cubic Mg2FeCl6 (Fm-3m) by DFT (PBEsol) -> net moment 0.04 μB/atom
tetragonal Ra2Fe2O5 (I4/mmm) by DFT (r2SCAN) -> net moment 0.00 μB/atom
PbHgSiTe4 (I-4) by r²SCAN+rVV10 -> net moment 0.00 μB/atom
YAlCl6 (P312) by r²SCAN+rVV10 -> net moment 0.00 μB/atom
tetragonal Mg3Ti6C2N7 (I4_1/a) by DFT (r2SCAN) -> net moment 0.00 μB/atom
rhombohedral CoRuCl6 (R-3) by r²SCAN+U -> net moment 0.00 μB/atom
tetragonal AgAuS (P4_122) by DFT (r2SCAN) -> net moment 0.00 μB/atom
tetragonal Zr3Ge (I-42m) by r²SCAN+rVV10 -> net moment 0.00 μB/atom